We ran r2SCAN on NdTaO4 (neodymium orthotantalate) (P21/c) and found that its cell volume (Z = 4) is 318.0 Å³ and its volume per atom is 13.25 Å³. When Ge4Si3C (Pm) is calculated with rev-vdW-DF2, the unit cell volume is 154.3 Å³, the number of formula units Z is 1 and the volume per atom is 19.29 Å³. When CaSnN2 (I-42d) is calculated with HSE06, the cell volume is 253.4 Å³, the number of formula units Z is 4 and the volume per atom is 15.84 Å³. We ran PBEsol on GaAl2BSb4 (Pm) and found that its unit cell volume (Z = 1) is 206.8 Å³ and its volume per atom is 25.85 Å³. We ran PBE on Li8Fe3Pt3Si2 (R32) and found that its unit cell volume (hexagonal axes) is 667.7 Å³ and its number of formula units Z is 3. When BaRh2Ge2 (I4/mmm) is calculated with revTPSS, the cell volume is 206.3 Å³, the number of formula units Z is 2 and the volume per atom is 20.63 Å³. We ran vdW-DF2 on Ag7PbP3S12 (P21/c) (remark: it relaxed far from the starting structure) and found that its volume of the unit cell is 2287 Å³ and its number of formula units Z is 4. When LaCu2O4 (Ima2) is calculated with r2SCAN+U, the unit cell volume is 369.9 Å³ and the number of atoms in the cell is 28.